First-principles data

Ta3Rh5 (Cmmm), +1.6% biaxial strain in the (001) plane
functional: PBEsol
lowest optical phonon at the zone centre (negative if imaginary): 101.0 cm⁻¹

vacancy-ordered double perovskite TiCs₂I₆
functional: r2SCAN
lowest optical phonon at the zone centre (negative if imaginary): 21.83 cm⁻¹

ZnScY₂O (P4/mmm)
functional: r2SCAN
permittivity at 633 nm (ε1): 2.2
permittivity at 633 nm (ε2): 22

Ba₃B₂N₄ (Immm)
functional: r2SCAN
distance to the next valence band: 0.59 eV

Zn₂CuCa₂P₃ (P6₃/mmc), Zn-site Al
functional: r²SCAN with HSE06 band edges
transition level above valence band (+1/0): 0.86 eV
transition level below conduction band (+1/0): 0.02 eV

ordered ZnTe₀.₅Se₀.₅ (P3m1)
functional: r²SCAN+rVV10
hole mass (in the ab plane): 0.50 m_e
hole mass (along c): 1.9 m_e

triclinic CuWO4 (P-1), (101) surface, ending in O over O
functional: r2SCAN
outer atoms move out from slab middle (O): 0.01 Å

ULi₃N₃ (Pm3̄m)
functional: HSE06
magnetic moment: 0.00 μB/atom

Fm-3m MgO(100) on R-3m NaScO2(10-14)
functional: r²SCAN+rVV10
work of separation: 0.573 J/m²
shortest distance across: 2.28 Å
interface dipole: 0.129 eV

WAlCN (Pnnm)
functional: r2SCAN
volume: 9.4 Å³/atom

Pt₄Pd₂Ca₂P (I4/mmm)
functional: r2SCAN
mean Bader basin volume (Ca): 11.9 Å³
mean Bader basin volume (Pd): 18.3 Å³
mean Bader basin volume (Pt): 21.2 Å³
mean Bader basin volume (P): 10.9 Å³

half-Heusler BiNiSc
functional: HSE06 + SOC
undoped carriers of each sign (300 K): 1e+18 per cm³
undoped carriers of each sign (600 K): 1.5e+19 per cm³
undoped carriers of each sign (900 K): 4.8e+19 per cm³

ordered Sr₀.₅Ba₀.₅S₀.₅Se₀.₅ (R3m)
functional: r2SCAN
density: 4.361 g/cm³
mean distance to the nearest neighbour: 3.130 Å
lattice constant a: 4.484 Å
lattice constant c: 22.04 Å
mean distance from the Ba site to its 6 nearest neighbours: 3.233 Å

Mn₂AgTl₃Se₆ (C2/m)
functional: r2SCAN
states at Fermi level with spin-orbit coupling: 0.44 per eV per atom

IrSI (Pmmn)
functional: r²SCAN+rVV10
nearest neighbours (Ir–S): 2.36 Å
nearest neighbours (Ir–I): 2.69 Å

α-AgI₃O₈, vacancy on the Ag sublattice, 2a site at (0, 0, 0)
functional: r²SCAN with HSE06 band edges
remark: further charges may be stable
unpaired electrons (charge 0): 1
unpaired electrons (charge -1): 0.00

ScCu4Al (F-43m)
functional: LDA
shear modulus: 70 GPa
Young's modulus: 181 GPa

Pd₄Sr₃Si₂ (C2/m)
functional: r2SCAN
volume: 23.1 Å³/atom

RbAlTe2 (C2/c)
functional: PBEsol
static dielectric constant: 9.8

chalcopyrite GaAs₀.₅P₀.₅ (I4̄2d), Ga-site Si, in the growth regime where the defect forms most readily
functional: r²SCAN with HSE06 band edges
remark: further charges may be stable
formation energy with Fermi level in mid gap: 0.46 eV

Sn₃PbTe₄ (Pm3̄m), hole carriers
functional: HSE06 + SOC
highest power factor over relaxation time (300 K): 45 ×10¹⁰ W/(m K² s)
highest power factor over relaxation time (600 K): 97 ×10¹⁰ W/(m K² s)
highest power factor over relaxation time (900 K): 140 ×10¹⁰ W/(m K² s)

NbSr₃LiO₆ (R3̄c), hole carriers
functional: r²SCAN + SOC
Seebeck coefficient at 900 K (doping 1e+18 per cm³): 849 μV/K
Seebeck coefficient at 900 K (doping 1e+19 per cm³): 651 μV/K
Seebeck coefficient at 900 K (doping 1e+20 per cm³): 452 μV/K
Seebeck coefficient at 900 K (doping 1e+21 per cm³): 256 μV/K

SrCa4P8 (C2/m)
functional: r2SCAN
rms displacement along one axis at 298 K (Sr): 0.099 Å
rms displacement along one axis at 298 K (Ca): 0.097 Å
rms displacement along one axis at 298 K (P): 0.085 Å

wurtzite GaN (P63mc), Sc on Ga's site next to interstitial Ga
functional: HSE06
remark: Sc_Ga–Ga_i(+3) has rearranged away from the named sites
binding energy (positive if they attract) (Sc_Ga(0) + Ga_i(+3) → Sc_Ga–Ga_i(+3)): 1.38 eV

HgAsOSe (C2)
functional: r2SCAN
remark: doubtful: it relaxed to a cell whose proportions differ from the given one's by over 8%; without LO-TO splitting
highest zone-center phonon: 673 cm-1

In₀.₈₁₂₅Al₀.₁₂₅Ga₀.₀₆₂₅As–In₀.₁₂₅Al₀.₈₇₅As₀.₂₅Sb₀.₇₅ heterointerface on a (001) In₀.₈₇₅Al₀.₁₂₅As substrate
functional: HSE06 + SOC
electron barrier from the first layer into the second: 1.13 eV
hole barrier from the first layer into the second: -0.265 eV
calculated first layer's gap: 0.559 eV
calculated second layer's gap: 1.43 eV

ordered Sc₂ZnIn₀.₅Ga₀.₅ (R3̄m)
functional: r2SCAN
states at the Fermi level per eV per atom of its element (Sc 3d): 1.17
states at the Fermi level per eV per atom of its element (Zn 3d): 0.017
states at the Fermi level per eV per atom of its element (In 5s): 0.014
states at the Fermi level per eV per atom of its element (In 5p): 0.073
states at the Fermi level per eV per atom of its element (Ga 4s): 0.015
states at the Fermi level per eV per atom of its element (Ga 4p): 0.063

La2WO6 (Pmn21), interstitial O
functional: r²SCAN with HSE06 band edges
remark: further charges may be stable
unpaired electrons (charge +3): 1
unpaired electrons (charge +1): 1
unpaired electrons (charge 0): 0.00
unpaired electrons (charge -1): 1
unpaired electrons (charge -2): 0.00

rutile SnO2 (P42/mnm)
functional: r2SCAN
band gap's slope at 300 K (by thermal expansion): -0.14 meV/K
band gap's zero point shift (by thermal expansion): -75 meV
band gap's shift at 300 K (by thermal expansion): -93 meV

MnSO3·3H2O (P21/c)
functional: r²SCAN+U+rVV10
formation energy: -1.31 eV/atom

Cu₅Sc (P6/mmm)
functional: r2SCAN
density of states within about 0.2 eV of the Fermi level: 0.553 states/eV per atom
Drude plasma energy (mean over directions): 5.785 eV
Drude plasma energy (in the basal plane): 4.684 eV
Drude plasma energy (along c): 7.518 eV
resistivity times mean free path, ρλ (mean over directions): 9.368 10⁻¹⁶ Ω m²
resistivity times mean free path, ρλ (in the basal plane): 12.91 10⁻¹⁶ Ω m²

In₂BaSe₂S₂ (Cccm), free carriers (electrons)
functional: HSE06 + SOC
highest power factor over relaxation time (with a coefficient of at least 100 microvolt per K, 300 K): 2.8 ×10¹⁰ W/(m K² s)